* Mg2 S1 Te1 (space group Pnma): r²SCAN volume of the conventional unit cell 440.0 Å³, number of formula units Z 4
* Dy1 Ru2 Si2 (space group I4/mmm): r²SCAN unit cell volume 164.7 Å³, number of formula units Z 2
* C2 Co1 Nb1 (space group P4/mmm): WC unit-cell volume (4 atoms) 39.21 Å³
* C15 NbCo2 (space group Fd-3m): PBE0 cell volume V (Z = 8) 329.5 Å³, volume per atom 13.73 Å³
* As1 Hg1 O3 (space group P-31m): r²SCAN+rVV10 cell volume V (10 atoms) 155.5 Å³
* I4 In1 Li1 Na2 (space group I4/mmm): PET-OMat-S (machine-learned potential) unit cell volume (16 atoms) 574.7 Å³
* C1 Ga1 Mo2 (space group R3m): vdW-DF2 volume of the unit cell (hexagonal axes, 12 atoms) 171.3 Å³, volume per atom 14.27 Å³
* Cd1 Ge1 Mn2 (space group I4mm): HSE12s (remark: doubtful: the cells may be in different spin or electronic states, so their differences needn't come from the stated change) volume of the conventional unit cell (Z = 2) 118.7 Å³
* Pt2 Se2 Y7 (space group Imm2): r²SCAN volume of the unit cell (22 atoms) 563.5 Å³
* W2Mo5 (space group I4/mmm): HSE unit cell volume (Z = 2) 217.3 Å³
* Heusler Ru2TiSn (space group Fm-3m): r²SCAN+D3 unit cell volume (16 atoms) 241.1 Å³, volume per atom 15.07 Å³
* Li2Pd (space group R3m): PW91 unit cell volume (hexagonal axes, 9 atoms) 142.1 Å³
* Au2 In1 La1 O4 (space group P-1): r²SCAN unit cell volume 268.2 Å³, number of formula units Z 2
* Br1 Cd1 Cl2 K1 (space group P4/mmm): r²SCAN conventional cell volume 148.1 Å³, number of atoms in the cell 5
* Hf1 N3 Ti1 Zr1 (space group P3m1): SevenNet-0 (machine-learned potential) conventional cell volume 67.27 Å³, number of atoms in the cell 6
* Pd1 Pt1 Ta8 (space group P-1): PET-MAD-S 1.6 (machine-learned potential) volume of the unit cell 174.1 Å³, number of formula units Z 1
* rock-salt ScN (space group Fm-3m): TPSS cell volume 91.79 Å³, number of formula units Z 4
* HfTi2V6Mn3 (space group Immm): PET-OMat-S (machine-learned potential) volume of the conventional unit cell 331.9 Å³, number of formula units Z 2
* Mo3 Nb2 Ta1 (space group P4mm): GGA-PBEsol volume of the unit cell 97.93 Å³, number of atoms in the cell 6
* ordered Hf0.5Ti0.5Ge2 (space group Amm2): PET-MAD-S 1.6 (machine-learned potential) unit-cell volume 202.2 Å³, number of atoms in the cell 12
* H1 P1 Ti1 (space group F-43m): TM unit cell volume (12 atoms) 167.7 Å³
* Co2 Ge2 Ti1 Zr1 (space group Cm): PET-OMat-S (machine-learned potential) unit-cell volume 180.6 Å³, number of formula units Z 2, volume per atom 15.05 Å³
* Ag2In2STeSe2 (space group C2): r²SCAN unit cell volume 456.2 Å³, number of atoms in the cell 16
* RbEuI3 (space group Cmcm): r²SCAN+rVV10 cell volume V 867.6 Å³, number of formula units Z 4
* ordered Sc0.75In0.25N (space group R-3m): PET-OMat-S (machine-learned potential) cell volume (hexagonal axes, 24 atoms) 285.6 Å³, volume per atom 11.90 Å³
* RuAg (space group P4/mmm): PW91 unit cell volume 31.42 Å³, number of atoms in the cell 2
* rhenium(III) chloride (ReCl3) (space group R-3m): B3LYP (remark: it relaxed far from the starting structure) unit cell volume (hexagonal axes, 72 atoms) 3426 Å³
* Ruddlesden-Popper SrGd2Al2O7: r²SCAN unit-cell volume (Z = 2) 271.2 Å³
* scandium vanadate (ScVO4) (space group Cmcm): GGA-PBEsol volume of the unit cell (24 atoms) 309.9 Å³
* KLiPO3F (space group P63): HSE conventional cell volume 206.9 Å³, number of formula units Z 2, volume per atom 14.78 Å³
* Al1 C1 O1 Y1 (space group P63mc): r²SCAN unit cell volume 107.0 Å³, number of formula units Z 2
* ordered AgIn0.5Ga0.5Se2 (space group I-4): PET-OMat-S (machine-learned potential) unit cell volume 437.9 Å³, number of atoms in the cell 16, volume per atom 27.37 Å³